Q: What does r2SCAN give for Sr2Pd2Ge(111) surface [Fdd2] (terminated by half a plane of SrPd, with Sr beneath)?
A: The work function is 2.6 eV.

Q: What does r2SCAN+rVV10 give for TaMnFe3Ge(11-20) surface [P63mc]?
A: The work function is 4.1 eV.

Q: What does r2SCAN give for Sc4Ti3WN8(101) surface [Pmmn]?
A: The work function is 2.9 eV.

Task: estimate the r2SCAN result for Ti4Ge3Sb5(001) surface [P-42m].
Answer: work function 4.8 eV

Task: estimate the r2SCAN result for antiperovskite Mn3SnN(110) surface [Pm-3m] (terminated by half a plane of Mn, with MnSnN beneath).
Answer: work function 4.1 eV

Task: estimate the r2SCAN result for the (111) surface of ScAg2Cd [Fm-3m].
Answer: work function 4.2 eV

Q: What does PBEsol give for LiNiPdSb(112) surface [P4/nmm] (spin-paired calculation)?
A: The work function is 4.2 eV.

Task: estimate the r2SCAN result for the (012) surface of Hf3Zn11 [Immm].
Answer: work function 4.2 eV

Q: What does r2SCAN give for Ti6Ir7Al16(100) surface [Fm-3m] (terminated by 4 Al, with Ti beneath)?
A: The work function is 4.2 eV.

Q: What does r2SCAN give for the (20-1) surface of CrP2 [C2/m] (ending in P over P and Cr)?
A: The work function is 5.3 eV.

Task: estimate the PBEsol result for a (11-20)-oriented slab of Ca2Mg2Cu (approximately 8 Å thick, indexed in the ordered unit cell, with Ba on the outermost Ca sites).
Answer: work function 2.8 eV

Task: estimate the r2SCAN result for the (021) surface of Ti4GaC2 [Cmcm] (ending in Ga over Ti and Ti).
Answer: work function 3.9 eV

Q: What does r2SCAN give for Sr2Pt3(010) surface [Cmce]?
A: The work function is 2.6 eV.

Task: estimate the r2SCAN result for LaAuGa(101) surface [Imm2] (La-terminated, with La and 2 Ga beneath).
Answer: work function 2.3 eV

Q: What does r2SCAN give for the (103) surface of Ba2NbO4 [I4/mmm] (ending in O over Ba)?
A: The work function is 3.1 eV.

Task: estimate the PBEsol result for MgZr2Sn(100) surface [I4/mmm] (4.3 Å thick layer).
Answer: work function 3.7 eV

Task: estimate the r2SCAN result for Mn3Al2B2(101) surface [Cmmm].
Answer: work function 4.7 eV

Q: What does r2SCAN give for ZrSiO(111) surface [P4/nmm]?
A: The work function is 3.1 eV.

Q: What does r2SCAN give for MnNb4S8(0001) surface [P63/mmc] (Mn-terminated, with 4 S beneath)?
A: The work function is 3.2 eV.

Task: estimate the r2SCAN+D3(BJ) result for an isolated sheet of MgZnBi [C2/m] (2-layer slab).
Answer: work function 4.0 eV

Task: estimate the r2SCAN result for BaNi2Ge2(001) surface [I4/mmm] (terminated by half a plane of Ba, with Ge beneath).
Answer: work function 1.3 eV

Task: estimate the HSE06 result for LaPtAl(001) surface [Pnma] (15.6 Å thick layer).
Answer: work function 2.7 eV

Task: estimate the PBEsol result for TiPtCuAl(110) surface [F-43m] (6.5 Å thick layer).
Answer: work function 4.5 eV

Q: What does r2SCAN give for SnPtO4(100) surface [Cmmm] (9.8 Å thick layer)?
A: The work function is 7.4 eV.